Computed values

Formula  Space group  Theory  Result
PtCuZn2  P4/mmm  DFT-r2SCAN  optical absorption per unit volume of a small spherical particle in water between 400 and 700 nm 25 μm²/μm³; optical absorption per unit volume of a small spherical particle in water between 700 and 1350 nm 2.2 μm²/μm³
FePt2Pd6  C2/m, monoclinic  MACE-MPA-0 (machine-learned potential)  wavenumber of the lowest-lying optical phonon at the Brillouin zone centre (negative if imaginary) 76.54 cm-1